Cs2MgH4 (space group Pnma); r²SCAN shifted to the HSE06 gap; refractive index at 589 nm (along a): 1.72; refractive index at 589 nm (along b): 1.71; refractive index at 589 nm (along c): 1.71
AuCrSnTe5 (space group P2_1/m, monoclinic); r²SCAN+rVV10; density: 7.03 g/cm³; energy above competing phases: 41 meV/atom; cohesive energy: 3.16 eV/atom; states at Fermi level: 0.19 per eV per atom
PdTeSe (space group P3m1, trigonal); r²SCAN+rVV10; nearest neighbours (Pd–Se): 2.59 Å; nearest neighbours (Pd–Te): 2.66 Å
AgSiBO4 (space group I-4), at 300 K; r²SCAN; lattice thermal conductivity (a): 8.5 W/(m K); lattice thermal conductivity (b): 8.5 W/(m K); lattice thermal conductivity (c): 6.2 W/(m K)
Ca3MgFe4Sn12(110) slab (space group P4_2/mmc, tetragonal); r²SCAN; surface energy: 0.7 J/m²
calcite-type indium(III) borate; G0W0@r²SCAN, before the exciton; computed band gap by G0W0, before the exciton: 5.66 eV
Fm-3m NaF(100) on I4/mmm CaO2(001); r²SCAN+rVV10; work of separation: 0.697 J/m²; shortest distance across: 2.19 Å; interface dipole: -1.15 eV
W4PtS10 (space group C2/m, monoclinic); rev-vdW-DF2; formation energy: -0.7 eV per atom